Computed values

## Mg2SiO4 in P-3m1
r²SCAN results
static dielectric constant κ: 7.5
lab value: Mg2SiO4 (forsterite, Pnma): static permittivity 6.2 (298 K)

## rhombohedral LaAlO3 in R-3c
GGA-PBE results
static dielectric constant κ: 29.3
lab value: static permittivity 23.4 (perovskite, at microwave frequency)

## Cs2HgF4 in I4/mmm
r²SCAN results
static dielectric constant κ: 10.5

## Y2GaAlO6 in P-6m2
GGA-PBEsol results
static dielectric constant κ: 18.6

## Ta2O5 in Pbam
GGA-PBEsol results
static dielectric constant κ: 12.5
lab value: Ta2O5 (phase not stated): static permittivity 27 (293 K)

## NaBF4 in Pmn21
r²SCAN results
static dielectric constant κ: 5.0

## Na3AuS2 in R-3c
r2SCAN+rVV10 results
static dielectric constant κ: 7.1

## ordered In0.75Al0.25P in R3m, -2% (0001) biaxial strain
GGA-PBEsol results
remark: doubtful
static dielectric constant κ: 12.8

## Nb2O4(TeO3) in C2
r2SCAN+D4 results
static dielectric constant κ: 24.9

## CdPb2Cl6 in P-31m
GGA-PBEsol results
remark: doubtful
static dielectric constant κ: 16.3

## RbSc(SO4)2 in P-3
r²SCAN results
static dielectric constant κ: 7.1

## TiSnSi2O8 in Immm
GGA-PBEsol results
static dielectric constant κ: 21.3